First-principles data

## Pt5Ni7 in P2
r²SCAN results
unit cell volume (Z = 1): 154.4 Å³

## PbBeN2 in I-42d
DFT-LDA results
unit cell volume: 186.3 Å³
number of atoms in the cell: 16
volume per atom: 11.64 Å³